Computed values

We ran r²SCAN on bcc Au (remark: elastically unstable) and found that its C11 is 145 GPa, its C12 is 155 GPa and its C44 is 55.3 GPa.

When Ca2MgO3 in Immm, No. 71 is calculated with r²SCAN, the C44 is 88.6 GPa, the C55 is 76.6 GPa and the C66 is 89.9 GPa.

We ran r²SCAN on Au3GaAl2 in P21/m, No. 11 and found that its C46 is 0.5 GPa.

We ran r2SCAN+U on Zn2MnTeO6 in C2/c and found that its C46 is 3.4 GPa.

When Tl2CuMnCl6 in I4/m is calculated with r2SCAN+U, the C16 is 2.2 GPa.

When Y6SiAs2Te3 in C2/m is calculated with r2SCAN+rVV10, the C44 is 74.3 GPa, the C55 is 40.9 GPa, the C66 is 35.6 GPa, the C15 is 18.5 GPa, the C25 is -9.9 GPa and the C35 is -7.0 GPa.

When LuYO3 in C2, No. 5 is calculated with r²SCAN, the C11 is 256 GPa, the C12 is 118 GPa, the C13 is 96.6 GPa, the C22 is 235 GPa, the C23 is 118 GPa and the C33 is 256 GPa.

When Sc2CoGeSi in C2/m, No. 12 is calculated with r²SCAN, the C11 is 224 GPa, the C12 is 81.2 GPa, the C13 is 59.5 GPa, the C22 is 209 GPa, the C23 is 54.5 GPa and the C33 is 222 GPa.

We ran r²SCAN on HfZr6In in P4/mmm, No. 123 and found that its C11 is 124 GPa, its C12 is 85.3 GPa, its C13 is 78.3 GPa, its C33 is 132 GPa, its C44 is 60.2 GPa and its C66 is 71.0 GPa.

We ran r²SCAN on NbPtAu in Cmcm, No. 63 and found that its C44 is 78.9 GPa, its C55 is 51.5 GPa and its C66 is 67.9 GPa.

We ran r²SCAN on Mg2Ga4Ge in I4/mmm, No. 139 and found that its C11 is 81.9 GPa, its C12 is 77.1 GPa, its C13 is 26.1 GPa, its C33 is 132 GPa, its C44 is 35.1 GPa and its C66 is 27.3 GPa.

When Ba2N2S in C2/c, No. 15 is calculated with r2SCAN+rVV10, the C44 is 21.7 GPa, the C55 is 31.2 GPa, the C66 is 49.1 GPa, the C15 is -4.2 GPa, the C25 is -11.1 GPa and the C35 is 15.2 GPa.

We ran r2SCAN+rVV10 on In3BiSe in P21/m, No. 11 and found that its C46 is -0.3 GPa.

When Mn12Ge5 in R32, No. 155 is calculated with r²SCAN, the C11 is 130 GPa, the C12 is 58.5 GPa, the C13 is 43.9 GPa, the C33 is 103 GPa, the C44 is 51.2 GPa and the C14 is 8.1 GPa.

When BiCoVO5 in P-1 is calculated with r2SCAN+U, the C24 is 4.5 GPa, the C25 is 7.0 GPa, the C26 is 2.9 GPa, the C34 is 4.1 GPa, the C35 is -20.5 GPa and the C36 is 8.9 GPa.

We ran r2SCAN+U on V4O7F5 in P1, No. 1 and found that its C44 is 53.7 GPa, its C55 is 58.2 GPa, its C66 is 35.5 GPa, its C14 is 22.8 GPa, its C15 is 2.8 GPa and its C16 is -3.3 GPa.

When Ag3ZrTe4 in P-43m is calculated with r2SCAN+rVV10, the C11 is 34.2 GPa, the C12 is 12.1 GPa and the C44 is 2.0 GPa.

When BaCr3(BO3)4 in R32, No. 155 is calculated with r2SCAN+U, the C11 is 338 GPa, the C12 is 137 GPa, the C13 is 114 GPa, the C33 is 179 GPa, the C44 is 64.9 GPa and the C14 is 29.6 GPa.

When SrNi2Cu in R-3m, No. 166 is calculated with r²SCAN, the C11 is 197 GPa, the C12 is 66.3 GPa, the C13 is 17.2 GPa, the C33 is 121 GPa, the C44 is 11.1 GPa and the C14 is 3.8 GPa.

When Ru2O3F3 in R-3 is calculated with r²SCAN, the C11 is 153 GPa, the C12 is 27.5 GPa, the C13 is 58.9 GPa, the C33 is 113 GPa, the C44 is 89.3 GPa and the C14 is 44.3 GPa.

When Ag9In4 in P-43m, No. 215 is calculated with r²SCAN, the C11 is 142 GPa, the C12 is 62.0 GPa and the C44 is 36.9 GPa.

We ran r²SCAN on Ta2Rh3Ir3 in Pmmm, No. 47 and found that its C11 is 518 GPa, its C12 is 209 GPa, its C13 is 230 GPa, its C22 is 517 GPa, its C23 is 220 GPa and its C33 is 512 GPa.

When La3Rh2Cu2Ge2Si2 in Immm, No. 71 is calculated with r²SCAN, the C11 is 170 GPa, the C12 is 69.9 GPa, the C13 is 76.4 GPa, the C22 is 203 GPa, the C23 is 69.8 GPa and the C33 is 178 GPa.

When C10H14INO3 in P-1, No. 2 is calculated with r2SCAN+rVV10, the C44 is 7.9 GPa, the C55 is 6.1 GPa, the C66 is 8.6 GPa, the C14 is -3.1 GPa, the C15 is 3.2 GPa and the C16 is -1.2 GPa.